Calculated properties

- AsSb2P3 (Cm): r2SCAN-L (remark: doubtful) directionally averaged hole effective mass (harmonic mean) 0.255 m_e
- Sr2Ag6Sn, (10-10)-oriented film, about 10 Å thick (on the ordered crystal's own axes): DFT-r2SCAN E_vac − EF 2.9 eV
- LaCoSi3 (Cmmm, No. 65): DFT-r2SCAN net spin moment 0.0 μB per atom
- NiCuAl (Cmcm): DFT-r2SCAN C11 186 GPa, C12 152 GPa, C13 168 GPa, C22 281 GPa, C23 70.7 GPa, C33 282 GPa
- Na4Y3USe8 (R-3m, No. 166): r2SCAN+rVV10 net spin moment 0.0 μB per atom
- Ti2Ni (I4/mmm), -1.2% biaxial strain in the (001) plane: DFT-r2SCAN out-of-plane strain normal to (001) 1.643 %
- Li2ReO3 (R-3c): DFT-r2SCAN mean Bader basin volume V_Bader of Li 2.7 Å3, mean Bader basin volume V_Bader of Re 11.5 Å3, mean Bader basin volume V_Bader of O 11.9 Å3
- C7H10N2 (P2_1/c, No. 14): r2SCAN+rVV10 C11 20.9 GPa, C12 6.6 GPa, C13 7.4 GPa, C22 17.4 GPa, C23 12.1 GPa, C33 15.8 GPa